Simulation summary

Mo$_2$Ru$_3$Ni (P3m1, #156), +0.75% shear strain between [11-20] and [1-100] | DFT (PBEsol) | D(E) averaged from about 0.2 eV below to about 0.2 eV above E$_F$ 1.052 states/eV per atom | strain energy 0.212 meV atom⁻¹ | τ 0.695 GPa
Ti$_2$PtSe$_6$ (C2/m, #12), at 4.5 GPa | r²SCAN-L | D(E) averaged from about 0.2 eV below to about 0.2 eV above E$_F$ 0.147 states/eV per atom
In$_5$N$_4$P (R3m, #160), -1.5% uniaxial strain along [0001] | rev-vdW-DF2 | D(E) averaged from about 0.2 eV below to about 0.2 eV above E$_F$ 0.066 states/eV per atom
VMnCoPd (Pmmm) | mBEEF (remark: doubtful) | D(E) averaged from about 0.2 eV below to about 0.2 eV above E$_F$ 0.504 states/eV per atom | average v$_F$ 3.651 10⁵ m/s | spin polarization P close to the Fermi level -79.79 % | largest single-site spin moment (m$_{max}$) 3.383 μ_B
ZrMo$_5$ (Cmmm, #65) | DFT-LDA | D(E) averaged from about 0.2 eV below to about 0.2 eV above E$_F$ 0.504 states/eV per atom
GeSnO$_2$I$_2$ (P4mm, #99), on the lattice of GeSnO2Br2 | DFT-LDA | D(E) averaged from about 0.2 eV below to about 0.2 eV above E$_F$ 0.520 states/eV per atom
U$_4$Ir$_4$TlIn (P4/m, #83), +2.25% biaxial strain in the (001) plane | DFT (r2SCAN) | D(E) averaged from about 0.2 eV below to about 0.2 eV above E$_F$ 1.172 states/eV per atom | spin polarization P close to the Fermi level 43.67 % | largest single-site spin moment (m$_{max}$) 1.852 μ_B
Ta$_2$GaC MAX phase (P6$_3$/mmc, #194) | revTPSS | D(E) averaged from about 0.2 eV below to about 0.2 eV above E$_F$ 0.369 states/eV per atom